{"formula": "Cd3ZnS3Te", "sg": "Pm, No. 6", "case": "+1% biaxial strain in the (010) plane", "xc": "r2SCAN", "wavenumber of the lowest-lying optical phonon at the Brillouin zone centre (negative if imaginary) [cm^-1]": 43.01}